First-principles data

BeSnP2 [Pna21] by r²SCAN+rVV10 => volume of the conventional unit cell (Z = 4) 315.5 Å³
Sn2CoLa3 [Pnma] by DFT (r2SCAN) => volume of the conventional unit cell 721.4 Å³, number of formula units Z 4
Au2Ta [Immm] by DFT (r2SCAN) => volume of the conventional unit cell (6 atoms) 102.8 Å³
Bi3Pb2Zn2As [C2] by DFT (LDA) => volume of the conventional unit cell (Z = 2) 501.6 Å³, volume per atom 31.35 Å³
AlIn4N3As2 [Cm] by PET-OMat-S (machine-learned potential) => volume of the conventional unit cell (Z = 2) 382.2 Å³
AgGdO [P4/nmm] by hybrid DFT (HSE06) => volume of the conventional unit cell (6 atoms) 116.2 Å³
ordered Rb0.5K0.5MgF3 [Fm-3m] by PET-OMAD-S (machine-learned potential) => volume of the conventional unit cell (40 atoms) 522.8 Å³
CrW2Se4Te2 [P3m1] by rev-vdW-DF2 => volume of the conventional unit cell 200.5 Å³, number of formula units Z 1